Compound  Symmetry  Case  Functional  Remark  Result
Sb2SSe2  -  sheet, two layers, turned 180°, Se over Se  r2SCAN+D4  -  binding energy of the two layers 0.148 J/m²
intermetallic Mn3Sn2  Pnma, no. 62  -  DFT-r2SCAN  -  vibrational free energy (50 K) 27 meV/atom; vibrational free energy (100 K) 23 meV/atom; vibrational free energy (200 K) 2 meV/atom; vibrational free energy (298 K) -31 meV/atom; vibrational free energy (600 K) -173 meV/atom; vibrational free energy (1000 K) -422 meV/atom
Ag8Sb  I4/mmm  -  DFT-r2SCAN  -  states at Fermi level with spin-orbit coupling 0.27 per eV per atom
Li2Ba2SbAs  P-6m2  -  r2SCAN+rVV10 shifted to the HSE06 gap  -  refractive index at long wavelengths 2.87; electronic permittivity 8.25; refractive index at 589 nm 3.83; birefringence at long wavelengths 0.181; birefringence at 589 nm 0.288; onset of direct absorption at 1 per μm 1.52 eV
NbTl2O3F  I4mm, no. 107  -  r2SCAN+rVV10 shifted to the HSE06 gap  -  refractive index at long wavelengths 2.28; electronic permittivity 5.19; refractive index at 589 nm 2.38; birefringence at long wavelengths 0.057; birefringence at 589 nm 0.080; Abbe number 17
Zr2Al4C5 (zirconium aluminum carbide)  R-3m, no. 166  -  DFT-r2SCAN  -  interband ε2 (0.5 eV) 9.9; interband ε2 (0.75 eV) 5.0; interband ε2 (1 eV) 6.8; interband ε2 (1.25 eV) 9.6; interband ε2 (1.5 eV) 9.6; interband ε2 (2 eV) 14
AlIn3P2Sb2  P3m1, no. 156  -  MS0  -  volume 28.6 Å³ per atom
ScY2SbO7  Imma, no. 74  absolute temperature 300 K  DFT-r2SCAN  -  frequency below which heat is carried in 100 nm grains (50%) 84 cm-1; frequency below which heat is carried in 100 nm grains (90%) 408 cm-1
La2SnI2 (lanthanum tin iodide)  P-3m1, no. 164  -  DFT-HSE06  -  computed band gap 0.42 eV
Y3Fe4Si4 (yttrium iron silicide)  I-43m, no. 217  -  MS-PBEl  -  density of states within about 0.4 eV of the Fermi level 0.795 states/eV per atom
ordered TlBr0.5Cl0.5  P4/mmm, no. 123  -  r2SCAN+rVV10  -  mean Bader charge (Tl) 0.70 e; mean Bader charge (Br) -0.66 e; mean Bader charge (Cl) -0.74 e
K3Ce2AcS6  C2/m  -  r2SCAN+rVV10 shifted to the HSE06 gap  -  refractive index at long wavelengths 1.98; electronic permittivity 3.92; refractive index at 589 nm 2.03; birefringence at long wavelengths 0.094; birefringence at 589 nm 0.108; Abbe number 26
Cd3MgAsSe2I  P1, no. 1  -  SCAN0  doubtful: it includes the strain energy of another functional's geometry  energy of mixing from Cd4AsSe2I and Mg4AsSe2I in the I-4 structure -5.084 meV/atom
Bi5SbS4Te5  P3m1, no. 156  -  rev-vdW-DF2  -  volume 30.3 Å³ per atom
AgTiF6  P-1  -  r2SCAN+U+rVV10  -  largest atomic moment 0.61 μB; magnetisation 0.00 T; lead of parallel spins over the best other order -4 meV per magnetic atom
Co2LaBP  I4mm, no. 107  neutral cobalt vacancy (V_Co), 25 atoms per supercell  DFT-r2SCAN  -  density of states within about 0.4 eV of the Fermi level 0.546 states/eV per atom